r²SCAN predicts that VRu2 in Immm (+1.6% biaxial strain parallel to (100)) has a distance from Ru to its farthest first-shell neighbor of 2.773 Å and a relative change in the (100) interplanar spacing of -1.330 %.